DFT results

## Ca2Bi10O17 (Cm)
r2SCAN+rVV10 results
distance between the nearest bismuth and oxygen atoms: 2.00 angstrom
distance between the nearest calcium and oxygen atoms: 2.35 angstrom

## Li$_{3}$Mg$_{2}$WO$_{6}$ (C2/m, #12)
r2SCAN+U results
distance between the nearest tungsten and oxygen atoms: 1.92 angstrom
distance between the nearest magnesium and oxygen atoms: 2.07 angstrom
distance between the nearest lithium and oxygen atoms: 2.10 angstrom